Simulation summary

Calculations on the point defect Cd_W in WBaO4 [#15] (1 in 4) with r²SCAN yield a lattice constant a of 8.142 Å, a lattice constant b of 12.79 Å, a lattice constant c of 5.877 Å, a mean distance from the doped site to its 4 nearest neighbours of 2.202 Å and a change in volume per atom of 1.466 %.

Calculations on CuPd14Mn [#123] with r²SCAN (remark: metallic, and in good metals electrons carry most of the heat) yield a bulk over shear modulus of 3.06, a longitudinal sound speed of 4.73 km/s, a transverse sound speed of 2.26 km/s, a mean sound speed of 2.54 km/s, a Debye temperature of 308 K and a minimum lattice thermal conductivity of 0.86 W/(m K).

With r2SCAN+rVV10 shifted to the HSE06 gap, we obtain for HfDy3Rb3S8 [#166] a refractive index at long wavelengths of 2.19, an electronic permittivity of 4.79, a refractive index at 589 nm of 2.31, a birefringence at long wavelengths of 0.134, a birefringence at 589 nm of 0.175 and a Abbe number of 13.

Calculations on BiPd2Te3 [#164] with HISS yield a calculated band gap of 0.00 eV.

With HSE06 with spin–orbit coupling, we obtain for hole-type charge carriers in chalcopyrite In0.5Ga0.5Sb a highest power factor over relaxation time (with a coefficient of at least 100 microvolt per K, 900 K) of 25 ×10¹⁰ W/(m K² s).

With r2SCAN with spin–orbit coupling, we obtain for half-Heusler ScPdBi [F-43m] (remark: The undoped crystal's own electrons and holes change the coefficient by 10 μV/K or more up to 10¹⁹ per cm³ at 300 K, up to 10²⁰ at 600 K and up to 10²⁰ at 900 K, and the second set's often at heavier doping and lower temperature too. Those values hang on the gap, and on giving electrons and holes the same relaxation time. HSE06 gives these bands a gap of 0.24 eV) a undoped Seebeck coefficient (300 K) of 77 μV/K, a undoped Seebeck coefficient (600 K) of 23 μV/K and a undoped Seebeck coefficient (900 K) of 7 μV/K.

With r²SCAN, we obtain for the SrLiPO4(10-11) surface [#173] a surface energy of 0.81 J/m².

Calculations on the point defect Vac_H in ZnC6H2O4N2·2H2O [#2] (site 2i at 0.2 0.75 0.64) with r2SCAN+rVV10 with HSE06 band edges (remark: further charges may be stable) yield a zero phonon line (electron capture at charge +1) of 2.78 eV, a relaxation energy (electron capture at charge +1) of 1.05 eV, a mean phonon energy (electron capture at charge +1) of 136 meV, a classical barrier to nonradiative capture (electron capture at charge +1) of 0.71 eV, an emission peak if radiative (electron capture at charge +1) of 1.73 eV and an emission width at 300 K (electron capture at charge +1) of 0.90 eV.

With r2SCAN with HSE06 band edges, we obtain for O vacancy in Si5O(PO4)6 [R-3] (site 18f at 0.06 0.21 0.96) (remark: further charges may be stable) a unpaired electrons (charge +2) of 0.00, a unpaired electrons (charge 0) of 0.00, a unpaired electrons (charge -1) of 1 and a unpaired electrons (charge -2) of 0.00.

Calculations on ordered RbI0.5Br0.375Cl0.125 [#166] with r2SCAN+rVV10 yield a highest phonon frequency of 128 cm-1, a highest longitudinal phonon frequency at gamma of 128 cm-1, a mean phonon frequency of 70 cm-1, a Debye temperature of the mean phonon frequency of 134 K, a widest phonon gap of 0 cm-1 and a zero point energy of 13.0 meV/atom.

With r2SCAN+rVV10, we obtain for Pb2SnS4 [Cmmm] an energy above hull of 73 meV/atom, a cohesive energy of 3.69 eV/atom, a density of 5.60 g/cm³ and a formation energy with spin-orbit coupling of -0.474 eV/atom.

With r2SCAN+U, we obtain for ZnCu2Rb3F9 [#5] a net magnetic moment of 0.00 μB per atom.